First-principles data

Calculations on CaScO2 (space group Fd-3m) with DFT (r2SCAN) yield a ΔR between polarizations at 633 nm of 0 points, a mean imaginary relative permittivity ε″ due to interband transitions in the 800–2500 nm range of 7.5, a mean absorption cross section per unit volume of a small sphere in water at wavelengths from 700 to 1350 nm of 6.7 μm² per μm³ and a mean absorption cross section per unit volume of a small sphere in water at wavelengths from 400 to 700 nm of 64.3 μm² per μm³.

With DFT (r2SCAN), we obtain for Y2NbIr4Ge3 (space group P-4m2) an unscreened intraband plasma energy of 2.41 eV, a lowest bare plasma energy over all polarisations of 1.59 eV, a lowest plasmon frequency of 17.83 eV, an opaque-surface solar absorptance α_sol of 52 %, a VLT (10 nm film) of 28 % and a hyperbolic spectral bandwidth Δ(ħω) of 0.00 eV.

Calculations on LaMg2H7 (space group P41212) with DFT (r2SCAN) (remark: signs depend on the cell's orientation) yield a Pockels tensor component r41 (electronic part) of 0.00 pm/V.

Calculations on orthorhombic ZnGeN2 (space group Pna21) with r²SCAN+rVV10 yield an area of the smallest cell lattice-matched to silicon (001) to within 2% of 89 Å² and a strain ε at the optimal simple lattice match with Si(001) of 4.4 %.

With r²SCAN+rVV10, we obtain for KCdPaCl6 (space group P-31c) a μ_Cd of 0.34 μ_B and a μ_Pa of 1.05 μ_B.

With DFT (r2SCAN), we obtain for YCo2RuC (space group P4/mmm) a volume scaling exponent of the magnetic moment of 3.18 and a K of 172 GPa.

With hybrid DFT (HSE06), we obtain for ordered Ge0.75Si0.25 (space group P3m1) a theoretical smallest direct band-gap energy Eg,dir of 0.66 eV.

Calculations on Cu3Au-type HfPt3 with MACE-MPA-0 (machine-learned potential) (remark: without LO-TO splitting) yield a highest phonon wavenumber at q = 0 (without LO–TO splitting) of 167 cm-1.

With r²SCAN+rVV10, we obtain for the (100) facet of BaPd2SnBi (space group P21/m) (terminated by Sn over Pd) a work function φ of 3.8 eV.

With DFT (r2SCAN), we obtain for LiSr2CuN2 (space group P42/mnm) a hole effective mass in the ab plane of 2.5 m0 and an effective mass of holes in the c direction of 1.1 m0.

With hybrid DFT (HSE06), we obtain for Bi on Si's site in amorphous SiO2 (mean over sites) (remark: this method failed its lab check; a learned potential made the glass; HSE06 spreads holes too much in silica) an effective Hubbard U in charge state -1 of 4.93 eV.

Calculations on Ta5WCo4 (space group P4/mmm) with DFT (PBEsol) yield a ΔHf of -0.1 eV per atom.